Q: What does r2SCAN+rVV10 give for ordered Y3IrTe1.5Se0.5 (C2/m)?
A: The Vzz(Se) is -2.60 ×10²¹ V/m² and the Se quadrupolar asymmetry parameter ηQ is 0.28.

Q: What does DFT (r2SCAN) give for LaScPd2Zn2 (P-3m1)?
A: The Vzz(Zn) is 6.41 ×10²¹ V/m², the Zn quadrupolar asymmetry parameter ηQ is 0.00, the magnitude of the Zn quadrupole coupling constant is 18.9 MHz and the highest-frequency Zn NQR line is 5.68 MHz.

Task: estimate the r2SCAN+rVV10 result for KAgSbSe3 (P2_1/m).
Answer: Vzz(Sb) -2.79 ×10²¹ V/m², Sb quadrupolar asymmetry parameter ηQ 0.10, magnitude of the Sb quadrupole coupling constant 36.6 MHz and highest-frequency Sb NQR line 11.0 MHz

Task: estimate the r2SCAN+rVV10 result for Rb4YI7 (C2/m).
Answer: Vzz(Y) 5.32 ×10²¹ V/m² and Y quadrupolar asymmetry parameter ηQ 0.47

Q: What does DFT (r2SCAN) give for AcMoO4Br (C2/m)?
A: The Vzz(Br) is 6.16 ×10²¹ V/m², the Br quadrupolar asymmetry parameter ηQ is 0.03, the magnitude of the Br quadrupole coupling constant is 46.0 MHz and the highest-frequency Br NQR line is 23.0 MHz.

Q: What does DFT (r2SCAN) give for BaBiTaO6 (P-31c)?
A: The Vzz(Ba) is -3.26 ×10²¹ V/m², the Ba quadrupolar asymmetry parameter ηQ is 0.00, the magnitude of the Ba quadrupole coupling constant is 18.6 MHz, the highest-frequency Ba NQR line is 9.29 MHz, the Vzz(Bi) is 4.97 ×10²¹ V/m² and the Bi quadrupolar asymmetry parameter ηQ is 0.00.

Q: What does r2SCAN+rVV10 give for GeS (Pmma)?
A: The Vzz(Ge) is 4.65 ×10²¹ V/m², the magnitude of the Ge quadrupole coupling constant is 22.1 MHz, the highest-frequency Ge NQR line is 3.64 MHz, the Vzz(S) is -18.4 ×10²¹ V/m² and the S quadrupolar asymmetry parameter ηQ is 0.40.

Task: estimate the DFT (r2SCAN) result for Ca2Ni3IrGa4 (P-4m2).
Answer: Vzz(Ca) -0.42 ×10²¹ V/m², Ca quadrupolar asymmetry parameter ηQ 0.09, magnitude of the Ca quadrupole coupling constant 0.416 MHz and highest-frequency Ca NQR line 0.089 MHz

Q: What does r2SCAN+rVV10 give for In2AlAsSe3 (Cm)?
A: The Vzz(Al) is -1.78 ×10²¹ V/m², the Al quadrupolar asymmetry parameter ηQ is 0.87, the magnitude of the Al quadrupole coupling constant is 6.32 MHz, the highest-frequency Al NQR line is 1.71 MHz, the Vzz(As) is 7.88 ×10²¹ V/m² and the As quadrupolar asymmetry parameter ηQ is 0.71.

Q: What does r2SCAN+U give for Rb3Ag2PuCl9 (C2/m)?
A: The Vzz(Ag) is 1.00 ×10²¹ V/m² and the Ag quadrupolar asymmetry parameter ηQ is 0.32.

Q: What does r2SCAN+rVV10 give for CsAlTe3 (P21/c)?
A: The Vzz(Cs) is 3.41 ×10²¹ V/m², the Cs quadrupolar asymmetry parameter ηQ is 0.86, the magnitude of the Cs quadrupole coupling constant is 0.283 MHz, the highest-frequency Cs NQR line is 0.056 MHz, the Vzz(Al) is -0.63 ×10²¹ V/m² and the Al quadrupolar asymmetry parameter ηQ is 0.94.

Q: What does DFT (r2SCAN) give for Y4Ni2GaGe4 (C2/m)?
A: The Vzz(Ni) is -2.48 ×10²¹ V/m², the Ni quadrupolar asymmetry parameter ηQ is 0.59, the magnitude of the Ni quadrupole coupling constant is 9.72 MHz, the highest-frequency Ni NQR line is 5.13 MHz, the Vzz(Ga) is -6.12 ×10²¹ V/m² and the Ga quadrupolar asymmetry parameter ηQ is 0.48.

Task: estimate the DFT (r2SCAN) result for Y2MnCo2 (Immm).
Answer: Vzz(Y) -5.44 ×10²¹ V/m², Y quadrupolar asymmetry parameter ηQ 0.52, Vzz(Mn) 6.87 ×10²¹ V/m², Mn quadrupolar asymmetry parameter ηQ 0.07, magnitude of the Mn quadrupole coupling constant 54.8 MHz and highest-frequency Mn NQR line 16.4 MHz

Task: estimate the DFT (r2SCAN) result for Zr6In2N (Fm-3m).
Answer: Vzz(Zr) -13.6 ×10²¹ V/m², Zr quadrupolar asymmetry parameter ηQ 0.00, magnitude of the Zr quadrupole coupling constant 57.7 MHz, highest-frequency Zr NQR line 17.3 MHz, Vzz(In) 0.00 ×10²¹ V/m² and Vzz(N) 0.00 ×10²¹ V/m²

Q: What does r2SCAN+rVV10 give for CdZn3Te4 (P-43m)?
A: The Vzz(Cd) is 0.00 ×10²¹ V/m², the Vzz(Zn) is -0.93 ×10²¹ V/m², the Zn quadrupolar asymmetry parameter ηQ is 0.00, the magnitude of the Zn quadrupole coupling constant is 2.73 MHz, the highest-frequency Zn NQR line is 0.819 MHz and the Vzz(Te) is -4.58 ×10²¹ V/m².

Task: estimate the DFT (r2SCAN) result for Ba6RhAg2 (P21/c).
Answer: Vzz(Rh) 0.95 ×10²¹ V/m², Rh quadrupolar asymmetry parameter ηQ 0.62, Vzz(Ag) 3.54 ×10²¹ V/m² and Ag quadrupolar asymmetry parameter ηQ 0.79

Q: What does r2SCAN+rVV10 give for MgIn2Se2S2 (R-3m)?
A: The Vzz(Mg) is 0.41 ×10²¹ V/m², the Mg quadrupolar asymmetry parameter ηQ is 0.00, the magnitude of the Mg quadrupole coupling constant is 1.98 MHz, the highest-frequency Mg NQR line is 0.593 MHz, the Vzz(In) is -12.3 ×10²¹ V/m² and the In quadrupolar asymmetry parameter ηQ is 0.00.

Q: What does DFT (r2SCAN) give for CaAg3Sb2 (Immm)?
A: The Vzz(Ca) is 0.76 ×10²¹ V/m², the Ca quadrupolar asymmetry parameter ηQ is 0.54, the magnitude of the Ca quadrupole coupling constant is 0.754 MHz and the highest-frequency Ca NQR line is 0.157 MHz.

Task: estimate the DFT (r2SCAN) result for AgZrSnS4 (Imma).
Answer: Vzz(Ag) -1.19 ×10²¹ V/m², Ag quadrupolar asymmetry parameter ηQ 0.59, Vzz(Zr) -3.80 ×10²¹ V/m², Zr quadrupolar asymmetry parameter ηQ 0.09, magnitude of the Zr quadrupole coupling constant 16.2 MHz and highest-frequency Zr NQR line 4.85 MHz

Q: What does DFT (r2SCAN) give for Mg2CoIn3 (P6_3/mmc)?
A: The Vzz(Mg) is -0.37 ×10²¹ V/m², the Mg quadrupolar asymmetry parameter ηQ is 0.56, the magnitude of the Mg quadrupole coupling constant is 1.80 MHz, the highest-frequency Mg NQR line is 0.511 MHz, the Vzz(Co) is -5.13 ×10²¹ V/m² and the Co quadrupolar asymmetry parameter ηQ is 0.22.

Task: estimate the r2SCAN+rVV10 result for KNa3Au2Bi2 (Pm).
Answer: Vzz(K) -1.23 ×10²¹ V/m², K quadrupolar asymmetry parameter ηQ 0.05, magnitude of the K quadrupole coupling constant 1.79 MHz and highest-frequency K NQR line 0.897 MHz

Q: What does r2SCAN+rVV10 give for Ba2ScTaSe6 (R-3m)?
A: The Vzz(Sc) is -1.03 ×10²¹ V/m², the Sc quadrupolar asymmetry parameter ηQ is 0.00, the magnitude of the Sc quadrupole coupling constant is 5.48 MHz and the highest-frequency Sc NQR line is 1.17 MHz.

Task: estimate the DFT (r2SCAN) result for LaAgZn (Pnma).
Answer: Vzz(Zn) 5.16 ×10²¹ V/m², Zn quadrupolar asymmetry parameter ηQ 0.01, magnitude of the Zn quadrupole coupling constant 15.2 MHz and highest-frequency Zn NQR line 4.57 MHz

Q: What does DFT (r2SCAN) give for La3In3Al2 (Cmcm)?
A: The Vzz(Al) is 0.73 ×10²¹ V/m², the Al quadrupolar asymmetry parameter ηQ is 0.44, the magnitude of the Al quadrupole coupling constant is 2.60 MHz and the highest-frequency Al NQR line is 0.755 MHz.